Simulation summary

* SrPt2Ge2 (strontium platinum germanide) [I4/mmm]: r2SCAN net magnetic moment 0.00 μB per formula unit
* La3RhBi intermetallic [Cmcm]: r2SCAN+rVV10 net magnetic moment 0.62 μB per formula unit
* H2O [Cmcm]: r2SCAN+rVV10 net magnetic moment 0.00 μB per formula unit
* ScFe6Sn6 intermetallic [P6/mmm]: r2SCAN net magnetic moment 0.00 μB per formula unit